DFT results

Calculations on SiS₂ in P3₂21, No. 154 with HISS yield a lowest optical phonon at the zone centre (negative if imaginary) of 63.92 cm⁻¹.
With HSE06 hybrid DFT, we obtain for Sr₂PdAg in R3m, No. 160 a lowest optical phonon at the zone centre (negative if imaginary) of 60.99 cm⁻¹.
Calculations on TiSiO₄ in P6₃mc, No. 186 with GAM yield a lowest optical phonon at the zone centre (negative if imaginary) of -34.57 cm⁻¹, a mean electronic relative permittivity of 2.610, a long-wavelength refractive index (mean over directions) of 1.616 and a birefringence (extraordinary less ordinary index) of 0.004.
With DFT (PBEsol), we obtain for InGaPSb in P3m1, No. 156 (sheared by +6.75% between the [0001] and [11̄00] axes) a lowest optical phonon at the zone centre (negative if imaginary) of 41.84 cm⁻¹.
With MACE-MPA-0 (machine-learned potential), we obtain for NbPt₃ in Pm3̄m, No. 221 (fixed NbCo₃ cell) a lowest optical phonon at the zone centre (negative if imaginary) of 189.0 cm⁻¹.
With r2SCAN meta-GGA, we obtain for CsRbAgSb in Ama2 (+3% biaxial strain in the (001) plane) a lowest optical phonon at the zone centre (negative if imaginary) of 29.59 cm⁻¹, a mean electronic relative permittivity of 5.945 and a long-wavelength refractive index (mean over directions) of 2.438.
Calculations on Zn₂PbO₄ in Fd3̄m, No. 227 with HSE06 hybrid DFT yield a lowest optical phonon at the zone centre (negative if imaginary) of 102.7 cm⁻¹.
With r2SCAN+D3(BJ)-ATM, we obtain for Cs2PdF3Cl in Amm2 a lowest optical phonon at the zone centre (negative if imaginary) of 55.93 cm⁻¹, a mean electronic relative permittivity of 2.495 and a long-wavelength refractive index (mean over directions) of 1.580.
With DFT (PBEsol), we obtain for Ta₂O₅ in Cmmm, No. 65 (under 6 GPa) a lowest optical phonon at the zone centre (negative if imaginary) of -46.75 cm⁻¹.
Calculations on Ba2GaO3Cl in P4/nmm with MACE-MPA-0 (machine-learned potential) yield a lowest optical phonon at the zone centre (negative if imaginary) of 42.30 cm⁻¹.
With r2SCAN meta-GGA, we obtain for In₂SnO₅ in Cmcm, No. 63 a lowest optical phonon at the zone centre (negative if imaginary) of 88.11 cm⁻¹, a mean lattice thermal conductivity at 300 K of 8.450 W/(m K) and a mean lattice thermal conductivity at 300 K with a single isotope of each element of 8.478 W/(m K).
Calculations on WCu4Al3 in P4/mmm with EAM (force field) yield a lowest optical phonon at the zone centre (negative if imaginary) of 59.84 cm⁻¹.
With r2SCAN meta-GGA, we obtain for Zn₄SSeTe₂ in P4̄2m, No. 111 a lowest optical phonon at the zone centre (negative if imaginary) of 64.02 cm⁻¹, a mean lattice thermal conductivity at 300 K of 11.18 W/(m K), a lattice thermal conductivity across the c axis at 300 K of 11.30 W/(m K), a lattice thermal conductivity along the c axis at 300 K of 10.94 W/(m K) and a mean lattice thermal conductivity at 300 K with a single isotope of each element of 11.60 W/(m K).
Calculations on SrTiSb in I4/mmm, No. 139 (ε_biax = -0.5% in the (110) plane) with HSE06 hybrid DFT yield a lowest optical phonon at the zone centre (negative if imaginary) of 82.52 cm⁻¹.
With HSE06+D3, we obtain for N3Cl in Cmc21 (at 4 GPa) a lowest optical phonon at the zone centre (negative if imaginary) of 84.61 cm⁻¹.
Calculations on Ba₄AsSe₂Br in P2/m, No. 10 (fixed Ba₄AsSe₂Cl cell) with r2SCAN meta-GGA yield a lowest optical phonon at the zone centre (negative if imaginary) of 49.71 cm⁻¹.
With r2SCAN meta-GGA, we obtain for CdHg₄S₃Te₂ in R3m, No. 160 a lowest optical phonon at the zone centre (negative if imaginary) of 15.86 cm⁻¹.
Calculations on Nb2Pd in Fmmm (+1% biaxial strain in the (100) plane) with HSE06 hybrid DFT yield a lowest optical phonon at the zone centre (negative if imaginary) of 72.90 cm⁻¹.
With r2SCAN meta-GGA, we obtain for post-perovskite MgGeO₃ in Cmcm, No. 63 (+1% (100) biaxial strain, out-of-plane dimension fixed) a lowest optical phonon at the zone centre (negative if imaginary) of 105.2 cm⁻¹, a mean electronic relative permittivity of 3.669 and a long-wavelength refractive index (mean over directions) of 1.915. In the lab, unstrained MgGeO3 (phase not stated) shows a refractive index of 1.741 (at 589 nm, least principal value).
With r2SCAN meta-GGA, we obtain for Ba2LaTaO6 in R-3 a lowest optical phonon at the zone centre (negative if imaginary) of 32.25 cm⁻¹, a mean electronic relative permittivity of 4.312, a long-wavelength refractive index (mean over directions) of 2.076 and a birefringence (extraordinary less ordinary index) of -0.026.
With HSE06 hybrid DFT, we obtain for BaMgCu2 in R-3m (on the lattice of BaMgAu2) a lowest optical phonon at the zone centre (negative if imaginary) of 58.19 cm⁻¹.
Calculations on Ba₂SrCaCd in P4/mmm, No. 123 with DFT (PBEsol) yield a lowest optical phonon at the zone centre (negative if imaginary) of 13.70 cm⁻¹.
Calculations on TiPdAl₅ in P4/mmm, No. 123 with SevenNet-0 (machine-learned potential) yield a lowest optical phonon at the zone centre (negative if imaginary) of 89.83 cm⁻¹.
With DFT (PBEsol), we obtain for Na₂ZnSiS₂Se₂ in Fmm2, No. 42 (ε_biax = -1.2% in the (010) plane) a lowest optical phonon at the zone centre (negative if imaginary) of 57.68 cm⁻¹, a mean electronic relative permittivity of 4.827 and a long-wavelength refractive index (mean over directions) of 2.197.